Simulation summary

C15 Co$_{2}$Ti | PET-OMat-S (machine-learned potential) | volume of the conventional unit cell 293.6 Å³ | number of formula units Z 8
Mg$_{2}$Na$_{2}$O$_{12}$S$_{3}$ (C2/c) | r2SCAN meta-GGA | unit-cell volume (Z = 4) 949.2 Å³
HfN$_{6}$Ti$_{5}$ (P$\bar{6}$m2) | r2SCAN-L | volume of the conventional unit cell (Z = 1) 118.9 Å³
GaInS$_{2}$ (Pmn2$_{1}$) | PET-OMat-S (machine-learned potential) (remark: doubtful: it relaxed to a cell whose proportions differ from the given one's by over 8%) | cell volume (8 atoms) 202.7 Å³
LiBaSb (P63/mmc) | r2SCAN+rVV10 | unit-cell volume (Z = 2) 189.8 Å³
Ag2Po (P21/c) | r2SCAN meta-GGA | cell volume (Z = 4) 292.3 Å³
N$_{2}$NpSbU (I4mm) | r2SCAN meta-GGA | unit-cell volume 190.5 Å³ | number of atoms in the cell 10 | volume per atom 19.05 Å³
LaMn$_{2}$Si$_{2}$ (I4/mmm) | PET-OMat-S (machine-learned potential) | unit-cell volume (Z = 2) 170.6 Å³ | volume per atom 17.06 Å³
CuKO$_{2}$Tl$_{2}$ (Pnnm) | r2SCAN+rVV10 | unit cell volume 262.7 Å³ | number of formula units Z 2 | volume per atom 21.89 Å³
Ga$_{6}$O$_{14}$Ra$_{5}$ (Cmc2$_{1}$) | HSE06 hybrid DFT | unit cell volume 1706 Å³ | number of atoms in the cell 100
NS$_{3}$Tb$_{3}$ (Pnma) | r2SCAN meta-GGA | cell volume (Z = 4) 594.2 Å³ | volume per atom 21.22 Å³
SrCaTe2 (R-3m) | DFT (PBEsol) | volume of the unit cell (hexagonal axes) 403.9 Å³ | number of formula units Z 3
C$_{3}$Li$_{2}$N$_{6}$Th (P6$_{3}$/mcm) | r2SCAN meta-GGA | unit-cell volume 306.7 Å³ | number of formula units Z 2
RuSi$_{2}$ (Fm$\bar{3}$m) | DFT (PBE) | unit cell volume (12 atoms) 184.3 Å³
CHf$_{2}$O (I4$_{1}$/amd) | SevenNet-l3i5 (machine-learned potential) | cell volume 192.2 Å³ | number of formula units Z 4
pyrochlore Lu2Hf2O7 (Fd-3m) | MACE-MPA-0 (machine-learned potential) | volume of the conventional unit cell 1118 Å³ | number of atoms in the cell 88
Al (P6/mmm) | SevenNet-0 (machine-learned potential) | conventional cell volume (3 atoms) 50.91 Å³
C3Si5 (I-42m) | r2SCAN meta-GGA | cell volume V 199.0 Å³ | number of formula units Z 2
NdCuO2 (R-3m) | optB86b-vdW | cell volume (hexagonal axes) 206.6 Å³ | number of atoms in the cell 12
F$_{6}$PdSr (Fm$\bar{3}$m) | HSE06 hybrid DFT | unit-cell volume (Z = 4) 635.9 Å³
AlLiSb$_{2}$Sr (P3m1) | r2SCAN+rVV10 | unit cell volume (Z = 1) 138.8 Å³
O$_{4}$SnTi (P6$_{3}$mc) | DFT (PBEsol) | volume of the unit cell (12 atoms) 318.8 Å³ | volume per atom 26.57 Å³
cinnabar mercuric telluride | DFT (PBEsol) | unit-cell volume 179.0 Å³ | number of atoms in the cell 6
B$_{2}$Co$_{3}$Hf (P6/mmm) | MACE-MPA-0 (machine-learned potential) | cell volume 60.57 Å³ | number of formula units Z 1